Computed values

orthorhombic RuB2(001)/orthorhombic PdSe2(001) stack
functional: r²SCAN+rVV10
shortest interfacial contact distance: 2.40 angstrom
interface dipole Δ: -1.26 eV

hexagonal Cr2AlC(0001)/orthorhombic Sr3P4(010) stack
functional: r²SCAN+rVV10
shortest interfacial contact distance: 2.29 angstrom
interface dipole Δ: 1.58 eV

P6/mmm TiB2(10-12) on F-43m AlSb(110)
functional: r²SCAN+rVV10
shortest interfacial contact distance: 2.09 angstrom
interface dipole Δ: -1.08 eV

C40 TaGe2(0001)/rhombohedral KLaS2(0001) stack
functional: r²SCAN+rVV10
shortest interfacial contact distance: 3.41 angstrom
interface dipole Δ: 1.77 eV

orthorhombic Si2N2O(100)/tetragonal ZnF2(101) stack
functional: r²SCAN+rVV10
shortest interfacial contact distance: 1.64 angstrom

cubic Y3Al5O12(110)/tetragonal InGaAs2(112) [zincblende (110)] stack
functional: r²SCAN+rVV10
shortest interfacial contact distance: 2.01 angstrom

Im-3m Li(110) on Pnma Sr3SiO(100)
functional: r²SCAN+rVV10
shortest interfacial contact distance: 2.72 angstrom
interface dipole Δ: 1.13 eV

chalcopyrite MgGeP2(001)/cubic InP(100) stack
functional: r²SCAN+rVV10
shortest interfacial contact distance: 2.34 angstrom